First-principles data

Task: estimate the r2SCAN shifted to the HSE06 gap result for CeLiPO [P4/nmm].
Answer: refractive index in the long-wavelength limit 4.40, electronic dielectric constant 19.4, refractive index n (λ = 589 nm) 2.15, optical birefringence (λ → ∞) 0.734, birefringence at 589 nm 0.257 and threshold energy for direct absorption of 1 per micrometer 0.53 eV

Task: estimate the r2SCAN result for TiHf2Sc6Mg3 [Cmmm].
Answer: average volume per atom 23.0 Å^3/atom

Q: What does r2SCAN give for M'-thulium tantalate?
A: The NN Ta–O separation is 1.87 Å and the NN Tm–O separation is 2.25 Å.

Q: What does r2SCAN with spin–orbit coupling give for Fe21W2B6 [Fm-3m]?
A: The W orbital moment for magnetization along the a axis is -0.020 μB.

Q: What does r2SCAN+rVV10 give for C12H12Br2Cl2CuN2 [P-1]?
A: The electron density-of-states effective mass is 12 m_e, the CB effective density of states at 300 K is 1e+21 cm^-3, the E(next same-spin CB) − E(lowest CB) is 1.34 eV, the energy distance to the bottom of the conduction band of opposite spin is 1.35 eV, the valence-band hole effective mass is 50 m_e and the effective hole mass for density of states calculations is 11 m_e.

Q: What does r2SCAN+rVV10 give for Y2FeCo [R3m]?
A: The density of states at the Fermi energy is 0.40 per eV per atom.

Task: estimate the r2SCAN result for HfSc2Y [R3m].
Answer: formation energy from the elements 0.10 eV atom⁻¹

Task: estimate the LDA result for A15 Ta3Sb (remark: doubtful: it includes the strain energy of another functional's geometry).
Answer: formation energy from the elements -0.08 eV atom⁻¹

Q: What does rVV10 give for dwornikite (NiSO4·H2O)?
A: The elastic stiffness c33 is 97.3 GPa, the elastic stiffness c44 is 36.9 GPa and the elastic stiffness c66 is 21.3 GPa.

Q: What does PET-OMat-S (machine-learned potential) give for NbTiGe [I4/mmm]?
A: The lowest optical phonon frequency at Γ (imaginary shown as negative) is 99.49 cm⁻¹.

Q: What does r2SCAN+rVV10 give for Pb2CaO2Br2 [C2/m]?
A: The calculated VBM–CBM gap is 2.80 eV.

Task: estimate the r2SCAN result for Ta4FeCo [I422].
Answer: DOS near EF (about ±0.2 eV) 0.944 states/eV per atom

Task: estimate the r2SCAN with spin–orbit coupling result for K2Cd2O3 [P21/c] (remark: The undoped crystal's own electrons and holes change the coefficient by 10 μV/K or more up to 10¹⁸ per cm³ at 900 K, and the second set's often at heavier doping and lower temperature too. Those values hang on the gap, and on giving electrons and holes the same relaxation time. r2SCAN usually makes a gap too narrow. HSE06 gives these bands a gap of 1.93 eV).
Answer: intrinsic thermopower at 600 K with a scattering rate proportional to the density of states -888 uV/K and intrinsic thermopower at 900 K with a scattering rate proportional to the density of states -574 uV/K

Task: estimate the r2SCAN result for AuFe2Sc5 [I4/mcm].
Answer: Fermi-level DOS including spin-orbit effects 0.67 per eV per atom

Task: estimate the r2SCAN result for ordered FeRh2In0.5Al0.5 [P4/mmm].
Answer: unscreened Drude plasma frequency ħω_p 4.51 eV, unscreened plasma energy (minimum over polarisation directions) 4.23 eV, energy of the lowest-lying plasmon 16.84 eV, opaque-surface solar absorptance α_sol 44 %, fraction of daylight transmitted by a 10-nm-thick film 16 % and width of the hyperbolic region 0.00 eV

Task: estimate the HSE06 result for the (0001) surface of CaAl2O(BO3)2 [R-3c] (ending in half a plane of Ca over O3B, from the bulk band edges).
Answer: CBM depth below vacuum -0.60 eV